Computed values

DFT (r2SCAN) predicts that La2Pd3ZnSb4 (P-4m2) has a C_abs/V of a small sphere in water (400–700 nm) of 15 μm²/μm³ and a C_abs/V of a small sphere in water (700–1350 nm) of 6.1 μm²/μm³.
Boltzmann equation in r2SCAN, with Si's mass set to 72.6 predicts that AgGaSi2P4 (I-4) (temperature: 300, grain: 50, mass of: Si, mass: 72.6) has an orientationally averaged lattice thermal conductivity κ_lat with boundary scattering in 50 nm grains and the mass of one element changed (r²SCAN-BTE, T = 300 K) of 4.98 W/(m K).
r2SCAN+U shifted to the HSE06 gap predicts that Ra2Cu2VF12 (P-1) has a static refractive index n(0) of 1.63, an electronic dielectric constant of 2.65, a real refractive index (589 nm) of 1.66, an optical birefringence (λ → ∞) of 0.055, a birefringence at 589 nm of 0.096 and a ν_d of 17.
r2SCAN+U gives Zn2Mo3O8 (P63mc) (at 300 K) a cubic-to-harmonic force ratio in percent at classical thermal displacements of 13, a percentage share of four-phonon interactions in the scattering of heat-conducting phonons of 4 and a coherence contribution to lattice thermal conductivity in percent of 3.
r2SCAN+rVV10 gives C12H18BrNO3 (P21) an E_hull of 182 meV per atom, a cohesive energy per atom of 4.54 eV per atom and a density of 1.59 g/cm3.
r2SCAN+rVV10 gives Na(BF4)2 (C2/m) an average volume per atom of 12.1 Å3/atom.
DFT (r2SCAN) predicts that WNi3Pd2 (Cmmm) has a net magnetic moment μ of 0.00 μB/atom.
r2SCAN+U predicts that SrMn3O6 (Cc) has a minimum manganese–oxygen bond distance d_min of 1.86 Å and a minimum strontium–oxygen bond distance d_min of 2.51 Å.